r2SCAN+rVV10 predicts that C₁₅H₁₀Cl₂O₂ [P1̄] has an electron density of states mass of 3.3 m_e, an effective density of conduction states at 300 K of 1.5e+20 per cm³, a distance to the next conduction band of 0.36 eV, a hole mass of 3.5 m_e, a hole density of states mass of 4.7 m_e and an effective density of valence states at 300 K of 2.5e+20 per cm³.
r²SCAN predicts that TlTm(SO4)2 [C2/m] has an electron density of states mass of 0.71 m_e, an effective density of conduction states at 300 K of 1.5e+19 per cm³ and a distance to the next conduction band of 0.67 eV.
r2SCAN+U+rVV10 gives C14H18N2Ni2O14 [P-1] an electron density of states mass of 16 m_e, an effective density of conduction states at 300 K of 1.6e+21 per cm³, a distance to the next conduction band of its spin of 0.45 eV, a hole mass of 15 m_e, a hole mass within layers of 13 m_e and a hole density of states mass of 7.8 m_e.
r²SCAN gives Na₁₄Zn₂S₉ [P3̄] an electron density of states mass of 0.31 m_e, an effective density of conduction states at 300 K of 4.2e+18 per cm³, a distance to the next conduction band of 1.38 eV, a hole mass of 6.3 m_e, a hole density of states mass of 9.9 m_e and an effective density of valence states at 300 K of 7.8e+20 per cm³.
r2SCAN+rVV10 gives Rb₃CePm₂S₆ [C2/m] an electron density of states mass of 1.0 m_e, an effective density of conduction states at 300 K of 2.6e+19 per cm³, a distance to the next conduction band of its spin of 0.20 eV, a distance to the conduction bottom of the other spin of 0.05 eV, a hole density of states mass of 19 m_e and an effective density of valence states at 300 K of 2.1e+21 per cm³.
r2SCAN+U gives NaCoMnCl₆ [C2/c] an electron density of states mass of 8.7 m_e, an effective density of conduction states at 300 K of 6.5e+20 per cm³, a distance to the next conduction band of its spin of 0.01 eV, a distance to the conduction bottom of the other spin of 2.29 eV, a hole mass of 11 m_e and a hole density of states mass of 5.3 m_e.
r²SCAN gives Ba₃CrPu₂O₉ [P3̄m1] an electron density of states mass of 7.4 m_e, an effective density of conduction states at 300 K of 5.1e+20 per cm³, a distance to the next conduction band of its spin of 0.02 eV, a distance to the conduction bottom of the other spin of 1.09 eV, a hole mass of 11 m_e and a hole density of states mass of 7.9 m_e.
r²SCAN gives Eu₃(BO₃)₂ [C2/c] an electron density of states mass of 0.45 m_e, an effective density of conduction states at 300 K of 7.5e+18 per cm³, a distance to the next conduction band of its spin of 0.54 eV, a distance to the conduction bottom of the other spin of 0.15 eV, a hole density of states mass of 21 m_e and an effective density of valence states at 300 K of 2.4e+21 per cm³.
r2SCAN+rVV10 predicts that Rb₂TiSe₃ [P1̄] has an electron density of states mass of 8.7 m_e, an effective density of conduction states at 300 K of 6.5e+20 per cm³, a distance to the next conduction band of 0.72 eV, a hole mass of 3.7 m_e, a hole density of states mass of 6.1 m_e and an effective density of valence states at 300 K of 3.7e+20 per cm³.
r²SCAN predicts that CaMnOS [P63mc] has an electron density of states mass of 3.8 m_e, an effective density of conduction states at 300 K of 1.9e+20 per cm³, a distance to the next conduction band of its spin of 0.00 eV, a hole mass of 7.5 m_e, a hole density of states mass of 11 m_e and an effective density of valence states at 300 K of 8.7e+20 per cm³.
r2SCAN+rVV10 gives Rb₂Pm₂HfTe₆ [C2/m] an electron density of states mass of 1.1 m_e, an effective density of conduction states at 300 K of 2.7e+19 per cm³, a distance to the next conduction band of 0.12 eV, a hole mass of 0.49 m_e, a hole density of states mass of 0.95 m_e and an effective density of valence states at 300 K of 2.3e+19 per cm³.
r2SCAN+rVV10 gives K₃Sc₃USe₈ [R3̄m] an electron density of states mass of 2.9 m_e, an effective density of conduction states at 300 K of 1.2e+20 per cm³, a distance to the next conduction band of its spin of 0.26 eV, a distance to the conduction bottom of the other spin of 0.57 eV, a hole mass of 1.1 m_e and a hole density of states mass of 1.1 m_e.
r2SCAN+rVV10 predicts that Rb₂CdGeTe₄ [I4̄2m] has an electron density of states mass of 0.35 m_e, an effective density of conduction states at 300 K of 5.2e+18 per cm³, a distance to the next conduction band of 2.44 eV, a hole mass of 0.88 m_e, a hole density of states mass of 2.7 m_e and an effective density of valence states at 300 K of 1.1e+20 per cm³.
r2SCAN+U gives ErCrTeO₆ [P3̄1c] an electron density of states mass of 0.82 m_e, an effective density of conduction states at 300 K of 1.9e+19 per cm³, a distance to the next conduction band of its spin of 0.05 eV, a hole mass of 4.4 m_e, a hole density of states mass of 5.4 m_e and an effective density of valence states at 300 K of 3.1e+20 per cm³.
r2SCAN+U gives MgInVO₄ [P4₁] an electron density of states mass of 17 m_e, an effective density of conduction states at 300 K of 1.7e+21 per cm³, a distance to the next conduction band of its spin of 0.00 eV, a distance to the conduction bottom of the other spin of 0.33 eV, a hole mass of 7.9 m_e and a hole density of states mass of 5.9 m_e.
r2SCAN+rVV10 gives Cs₂NaLuBi₂ [Ibam] an electron density of states mass of 0.23 m_e, an effective density of conduction states at 300 K of 2.8e+18 per cm³, a distance to the next conduction band of 0.16 eV, a hole mass of 1.1 m_e, a hole density of states mass of 2.1 m_e and an effective density of valence states at 300 K of 7.6e+19 per cm³.